Calculations on C3H4N3ORbS3 [P-1, no. 2] with r²SCAN+rVV10 yield a nearest neighbours (O–H) of 0.97 Å, a nearest neighbours (N–H) of 1.03 Å, a nearest neighbours (C–N) of 1.34 Å, a nearest neighbours (C–S) of 1.66 Å and a nearest neighbours (Rb–O) of 2.83 Å.